Simulation summary

crystal	symmetry	case	method	remark	result
SrIr2Sb2	P21/m	-	r2SCAN meta-GGA	-	mean Bader basin volume (Sr) 18.3 Å³; mean Bader basin volume (Ir) 24.8 Å³; mean Bader basin volume (Sb) 21.8 Å³
MgCoGe	P4/nmm	-	r2SCAN meta-GGA	-	permittivity at 633 nm (ε1) -2.0; permittivity at 633 nm (ε2) 12
W2PdPt3	Pmm2	-	r2SCAN meta-GGA	-	unscreened plasma energy of free electrons 5.64 eV; least unscreened plasma energy over polarisations 3.53 eV; lowest plasmon 20.19 eV; sunlight absorbed by an opaque piece 39 %; daylight through a 10 nm film 15 %; width of hyperbolic range 0.12 eV
amorphous Si33As9Te58	-	-	r²SCAN+rVV10	a learned potential made the glass; this method failed its lab check; its conductivities tend to be low	Allen-Feldman thermal conductivity (100 K) 0.108 W/(m K); Allen-Feldman thermal conductivity (150 K) 0.115 W/(m K); Allen-Feldman thermal conductivity (200 K) 0.118 W/(m K); Allen-Feldman thermal conductivity (250 K) 0.120 W/(m K); Allen-Feldman thermal conductivity (400 K) 0.123 W/(m K); Allen-Feldman thermal conductivity (500 K) 0.123 W/(m K)
WSnS4	Pmmn, #59	-	vdW-DF3-opt1	doubtful: it includes the strain energy of another functional's geometry	formation energy -0.5 eV per atom
K2MnSe2	Ibam, #72	-	DFT (PBEsol)	not the ground state	bulk modulus 23 GPa
SrB2S4	P21/c, #14	V_S, 4e (0.37, 0.6, 0.83)	DD-RSH-CAM	further charges may be stable	transition level above valence band (+2/0) 2.12 eV; transition level below conduction band (+2/0) 2.36 eV; transition level above valence band (0/-1) 2.85 eV; transition level below conduction band (0/-1) 1.64 eV; transition level above valence band (-1/-2) 4.02 eV; transition level below conduction band (-1/-2) 0.47 eV
Mn2PdAu9	P4/mmm, #123	-	r2SCAN meta-GGA	-	states at the Fermi level 0.33 per eV per atom
BaBiO(BO3)	C2/m, #12	-	r2SCAN meta-GGA	-	vibrational free energy (50 K) 74 meV/atom; vibrational free energy (100 K) 71 meV/atom; vibrational free energy (200 K) 56 meV/atom; vibrational free energy (298 K) 34 meV/atom; vibrational free energy (600 K) -67 meV/atom; vibrational free energy (1000 K) -255 meV/atom
KTlPbSe2	C2/m, #12	-	r²SCAN+SOC	-	r2SCAN gap with the coupling 0.83 eV
F-43m InP(110) on P-4m2 InGaAs2(112) [zincblende (110)], fit 2	-	-	r²SCAN+rVV10	not checked against measurements	valence offset (film less substrate) -0.41 eV; conduction offset (film less substrate) 0.40 eV
CuGa	Pnma, #62	-	r2SCAN meta-GGA	-	quadrupole coupling size (Ga) 23.3 MHz; highest NQR line (Ga) 11.8 MHz
In2TiTe4	I-4, #82	-	HSE06 hybrid DFT	-	calculated least direct gap 1.34 eV
LaBi3Se6	P21/m, #11	Sn_Bi, 2e (0.6, 0.25, 0.15)	r²SCAN+rVV10 with HSE06 band edges	-	unpaired electrons (charge +1) 0.00; unpaired electrons (charge 0) 1; unpaired electrons (charge -1) 0.00
Cs2K2HgBi2	R-3m	-	HSE06 hybrid DFT	-	calculated least direct gap 1.18 eV; calculated band gap with spin-orbit coupling 0.69 eV; calculated least direct gap with spin-orbit coupling 0.72 eV
Zr4MnN2	Cmcm, #63	-	r2SCAN meta-GGA	-	elastic constant (C11) 293 GPa; elastic constant (C12) 94.4 GPa; elastic constant (C13) 74.4 GPa; elastic constant (C22) 267 GPa; elastic constant (C23) 81.8 GPa; elastic constant (C33) 276 GPa